Calculated properties

According to r2SCAN+SOC, Zn₂La₃ [#139] has a V/N of 28.7 Å³/atom.
According to DFT-r2SCAN, the (110) surface of chalcopyrite Ga2AsP [I-42d] (ending in Ga2AsP over Ga2AsP) has an E_surf of 0.81 J m-2.
According to DFT-r2SCAN, GaPt₄Pd₄ [#139] has a plasma energy of 5.69 eV, a root-mean-square Fermi velocity of 4.06 ×10⁵ m/s, a λ × ρ_0 of 7.27 ×10⁻¹⁶ Ω m², a minimum unscreened plasma frequency of 5.43 eV, a maximum Drude plasma frequency of 6.17 eV and a product of bulk resistivity and mean free path (ρ_0λ) along the optimal axis of 6.43 ×10⁻¹⁶ Ω m².
According to DFT-r2SCAN, InRhHfMg [#99] has a modulus of elasticity in shear of 47.2 GPa, an elastic modulus of 120 GPa, a ν of 0.27, a ρ_calc of 9.26 g/cm³, a bulk modulus of elasticity of 84.4 GPa and a universal elastic anisotropy index of 1.1.
According to HSE06+SOC, electron transport in GaPO₃S [#1] has a Seebeck coefficient α for a doping density of 1e+18/cm³ at 300 K of -402 μV/K, a Seebeck coefficient α for a doping density of 1e+19/cm³ at 300 K of -212 μV/K and a Seebeck coefficient α for a doping density of 1e+20/cm³ at 300 K of -68 μV/K.
According to DFT-HSE06, the (110) face of Ga₂MgGeN₄ [#121] (MgGeN₂-terminated, with N beneath, from the bulk band edges) has a surface IP of 6.03 eV.
According to r2SCAN with HSE06's shift, amorphous Sn₀.₆₃In₀.₂₁Ga₀.₁₆O₁.₈₁ (remark: a learned potential made the glass) has a n at 633 nm of 2.082.
According to HSE06+SOC, electron transport in V₂Bi₄O₁₁ [#2] has a peak relaxation-time-normalized power factor at 300 K of 11 ×10¹⁰ W/(m K² s), a peak relaxation-time-normalized power factor at 600 K of 21 ×10¹⁰ W/(m K² s) and a peak relaxation-time-normalized power factor at 900 K of 24 ×10¹⁰ W/(m K² s).
According to DFT-r2SCAN, Sr₂Nb₂O₇ (strontium pyroniobate) [#63] has a computed smallest direct gap of 2.83 eV. Experiment gives Sr2Nb2O7 (layered perovskite, Cmc21) a band gap of 4.0 eV.
At the DFT-r2SCAN level, Al₅Pt₃Si [#15] shows a single-crystal elastic constant C46 of -2.0 GPa.
At the DFT-HSE06 level, Hf₃O₃N₂ [#8] shows a computed smallest direct gap of 4.80 eV, a computed energy gap including spin-orbit interaction of 4.53 eV and a computed E_g^dir (with SOC) of 4.77 eV.
At the DFT-r2SCAN level, the (310) face of Ga₂Zr₂Mg [#127] shows an E_surf of 1.67 J m-2.